ZnTe in F-43m, Mn migration by the interstitial mechanism, zinc-blende, charge +2, unpaired electrons: 5
functional: hybrid DFT (HSE06)
migration barrier (in all three dimensions): 0.56 eV

monoclinic BaAgScS3 in P2_1/m, mobile electrons
functional: HSE06 + spin-orbit coupling
Seebeck coefficient at 300 K (doping 1e+18 per cm³): -447 μV/K
Seebeck coefficient at 300 K (doping 1e+19 per cm³): -254 μV/K
Seebeck coefficient at 300 K (doping 1e+20 per cm³): -95 μV/K